Crystal  Space group  System  Theory  Remark  Result
Mg3V2O8 (magnesium orthovanadate)  R-3m, no. 166  O vacancy, lattice site 18h, frac. coords 0.15 0.85 0.58, in the growth limit where the defect forms most readily  r2SCAN with HSE06 band edges  further charges may be stable  formation energy with Fermi level at valence band top (charge 0) 2.86 eV
Ba2SnBiAs  P21/m, no. 11  -  r2SCAN+rVV10  -  interband onset 0.38 eV; sunlight absorbed by an opaque piece 63 %; daylight through a 10 nm film 36 %; width of hyperbolic range 0.00 eV; mean interband ε2 from 800 to 2500 nm 5.0
AsSeBr  P21/m  -  TASK  -  hole mass (harmonic mean over directions) 1.150 m_e
YScGeSe  R3m, no. 160  -  r²SCAN  -  states at the Fermi level per eV per atom of its element (Y 4d) 0.16; states at the Fermi level per eV per atom of its element (Sc 3d) 0.18; states at the Fermi level per eV per atom of its element (Ge 4s) 0.00; states at the Fermi level per eV per atom of its element (Ge 4p) 0.15; states at the Fermi level per eV per atom of its element (Se 4p) 0.041
Bi4V2O11  P1, no. 1  -  r²SCAN  -  mean Bader basin volume (Bi) 18.1 Å³; mean Bader basin volume (V) 7.1 Å³; mean Bader basin volume (O) 13.8 Å³
Zr5TiN6  C2/m, no. 12  dilute limit of Ta doping  r²SCAN  -  heat of solution of Ta -1.35 eV; heat of solution of Ta at saturation 0.34 eV; change of volume by one atom of Ta 1.3 Å³
bixbyite In2O3  Ia-3  Na on In's site, site 24d at 0.28 0 0.25, in the growth that favours it most  r2SCAN with HSE06 band edges  further charges may be stable  formation energy with Fermi level at valence band top (charge 0) 3.53 eV; formation energy with Fermi level at valence band top (charge -1) 4.93 eV; formation energy with Fermi level at valence band top (charge -2) 6.51 eV
ordered V5In0.5Ga0.5  C2/m, no. 12  (100)-plane biaxial strain: -2%  r²SCAN  -  lowest optical phonon at the zone centre (negative if imaginary) 92.64 cm⁻¹
(010) Rb2PdO2 surface  Immm, no. 71  -  r²SCAN  -  surface energy 0.78 J/m2
TlOsBr6  C2/c  -  HSE06  -  calculated least direct gap 1.11 eV
Na3TlTh2Te6  C2/m, no. 12  -  r2SCAN+rVV10  -  volume 34.0 Å³/atom
Y2Pd4ZnAl3  P-4m2, no. 115  -  r²SCAN  -  shear modulus 11.7 GPa; Young's modulus 33.7 GPa; Poisson ratio 0.44; density 6.79 g/cm³; hydrostatic bulk modulus 88.6 GPa; universal anisotropy index 23